DFT results

Co3Fe (C2/m) by EAM (force field) -> conventional cell volume (8 atoms) 89.71 Å³
CsCl-type YZn by r²SCAN -> conventional cell volume 45.23 Å³, number of formula units Z 1
ω-Nb (P6/mmm) by PET-MAD-S 1.6 (machine-learned potential) -> conventional cell volume (3 atoms) 55.42 Å³
rhombohedral barium bismuthate by HSE -> conventional cell volume (hexagonal axes, 30 atoms) 493.0 Å³